Simulation summary

Compound; Space group; Case; Method; Remark; Result; measured
CaTiO3 (calcium titanium oxide); P2_1/c, no. 14; -; r2SCAN shifted to the HSE06 gap; -; "refractive index at 589 nm (at 12° from c) 1.99; refractive index at 589 nm (at 43° from a) 2.03; refractive index at 589 nm (along b) 2.03"; CaTiO3 (Pnma): refractive index 2.4 (single crystal, at 589 nm)
Zr6AlC4 (zirconium aluminum carbide); Cmcm, no. 63; -; r²SCAN; -; bulk modulus 169 GPa; -
intermetallic Mg2Au4ZnIn; R-3m, no. 166; -; r²SCAN; -; "mean Bader basin volume (Mg) 5.6 Å³; mean Bader basin volume (Au) 24.8 Å³; mean Bader basin volume (Zn) 12.3 Å³; mean Bader basin volume (In) 17.6 Å³"; -
CuHg2InSe4; I-4; -0.5% biaxial strain in the (001) plane; GGA-PBEsol; -; lowest optical phonon at the zone centre (negative if imaginary) 28.84 cm⁻¹; -
NiV(BO3)2; P-1, no. 2; at T = 600 K; r2SCAN+U; -; "frequency below which heat is carried (50%) 127 cm-1; frequency below which heat is carried (90%) 307 cm-1"; -
Sr2ZnO3; Pnma; at 600 K; r²SCAN; -; "lattice thermal conductivity (a) 2.1 W/(m K); lattice thermal conductivity (b) 2.7 W/(m K); lattice thermal conductivity (c) 1.7 W/(m K)"; -
P-3m1 ZrTe2(0001) on Fd-3m LaNi2(111); -; -; r2SCAN+rVV10; -; "shortest distance across 2.44 Å; contact potential 1.55 eV"; -
ZnS (zinc sulfide); Cm, no. 8; substitutional Se impurity at the Zn site (Se_{Zn}) (site 2 of 5), 1/15 substitution; DD-r2SCANH; -; "computed widest gap near the Fermi level 2.766 eV; computed gap between filled and empty levels 2.766 eV"; undoped ZnS (β, F-43m): band gap 3.6 eV (0 K)
Hf3Al3C5(0001)/tantalum pentoxide (100) stack; -; -; r2SCAN+rVV10; this method failed a lab check: work of separation; work of separation 2.21 J/m²; -
LiTlNpBr5 (lithium thallium neptunium bromide); C2/c, no. 15; -; r2SCAN+rVV10; -; "energy above hull 81 meV/atom; cohesive energy 3.62 eV/atom; density 5.19 g/cm³; formation energy with spin-orbit coupling -1.528 eV/atom"; -
W3CrB4; Imm2; (100) surface, 4.6 Å film; r²SCAN; -; magnetic moment 0.22 μB/atom; -
C12H11Cl2N3Zn; P-1, no. 2; -; r2SCAN+rVV10; -; "field gradient Vzz (Zn) -3.98 ×10²¹ V/m²; field gradient's asymmetry (Zn) 0.62; quadrupole coupling size (Zn) 11.7 MHz; highest NQR line (Zn) 3.30 MHz"; -